DFT results

LDA (VWN) run on zinc-blende ZnSe, +2.4% equibiaxial strain in (001) finished: directionally averaged hole effective mass (harmonic mean) = 0.186 m₀; vs observed: unstrained ZnSe (F-43m): hole mass = 0.6 m_e (density-of-states)
AM05 run on cassiterite (SnO2), -0.75% equibiaxial strain in (001) finished: directionally averaged hole effective mass (harmonic mean) = 1.447 m₀, strain energy Es = 1.169 meV/atom, mean in-plane stress σ∥ (positive = tensile) = -1.996 GPa
DFT (LDA) run on HgZnS2 (mercury zinc sulfide) (P3m1), P = 1 GPa finished: directionally averaged hole effective mass (harmonic mean) = 0.157 m₀
LAK run on CaAl2C2 (calcium aluminum carbide) (P-3m1) finished: directionally averaged hole effective mass (harmonic mean) = 0.484 m₀
DFT (PBEsol) run on Al3Sb2As (I-4m2) finished: directionally averaged hole effective mass (harmonic mean) = 0.184 m₀, Voigt–Reuss–Hill shear modulus = 31.34 GPa, Young's modulus (Voigt–Reuss–Hill average) = 79.85 GPa, stiffness matrix element C11 = 107.0 GPa, stiffness matrix element C12 = 25.66 GPa
GLLB-SC run on SnGe5N8 (F-43m), +1.6% uniaxial strain along [001] (remark: doubtful) finished: directionally averaged hole effective mass (harmonic mean) = 1.042 m₀